Simulation summary

r²SCAN+rVV10 run on Cu2Sn2O5 (P1, triclinic) (remark: the magnetic order is undecided) finished: net moment = 0.12 μB/formula unit
DFT (PBEsol) run on Cd6Co (R-3, rhombohedral) (remark: another spin order may be lower) finished: total magnetic moment = 0.74 μB per formula unit
hybrid DFT (HSE06) run on Fe2Ir4Cu3 (C2/m, monoclinic) (remark: another spin order may be lower) finished: magnetic moment per formula unit = 8.95 μB
DFT (PBE) run on CaTi2Ga4 (I4/mmm, tetragonal) finished: magnetic moment = 0.00 μB per formula unit
DFT-LDA run on U2Rh2Ga (P4/mbm) (remark: another spin order may be lower) finished: net magnetic moment per f.u. = 1.53 μB
MS-PBEl run on CrMoB4 (P6/mmm, hexagonal) (remark: other calculations of this phase find no net moment) finished: net moment = 2.12 μB/formula unit
DFT (r2SCAN) run on RbMg6(BF4)F12 (C2/m, monoclinic) finished: magnetic moment = 0.00 μB per formula unit
WC run on PVO4 (I-4, tetragonal) finished: total magnetic moment per formula unit = 2.00 μB